| Crystal | Symmetry | Method | γ [mJ/(mol K²)] |
|---|---|---|---|
| Y3CdO | Pm-3m, No. 221 | PBEsol with the coupling to phonons | 6.20 |
| CaLaAl2Si2 | P-6m2, No. 187 | PBEsol with the coupling to phonons | 11.90 |
| RhPt4SnP | P4/mmm, No. 123 | PBEsol with the coupling to phonons | 2.68 |
| ThTe | Pm-3m | PBEsol with the coupling to phonons | 2.41 |
| TaAu2 | Immm | PBEsol with the coupling to phonons | 3.56 |
| Sc2Tc3Ru | P63/mmc, No. 194 | PBEsol with the coupling to phonons | 29.75 |
| NbGeSb | P4/nmm | PBEsol with the coupling to phonons | 1.86 |
| Ta2Nb | P-3m1 | PBEsol with the coupling to phonons | 16.54 |
| La4Th | R-3m, No. 166 | PBEsol with the coupling to phonons | 35.09 |
| L12 ThRh3 | - | PBEsol with the coupling to phonons | 9.62 |
| K8Pb | R-3, No. 148 | PBEsol with the coupling to phonons | 15.45 |
| La6ScTl | Fm-3m | PBEsol with the coupling to phonons | 32.40 |
| LaTh2 | P-3m1 | PBEsol with the coupling to phonons | 20.38 |
| LaAu | Cmcm, No. 63 | PBEsol with the coupling to phonons | 4.00 |
| RaRu2Sb2 | I4/mmm | PBEsol with the coupling to phonons | 4.64 |
| SbSeS | P3m1, No. 156 | PBEsol with the coupling to phonons | 8.65 |